First-principles data

Pd8GaSn2 in Immm / DFT-r2SCAN / colour parameter L* 82 / redness (a*) 0.00 / b* (CIELAB color) 4 / C* 4
Sr2Ca6PtAg in Fm-3m / DFT-r2SCAN / colour parameter L* 83 / redness (a*) 0.00 / b* (CIELAB color) 6 / C* 6
Y3HgCd3Ga2 in P-62m / DFT-r2SCAN / colour parameter L* 79 / redness (a*) -1 / b* (CIELAB color) -3 / C* 3
MgV2Ir3 in P4/mmm / DFT-r2SCAN / colour parameter L* 81 / redness (a*) 1 / b* (CIELAB color) 0.00 / C* 1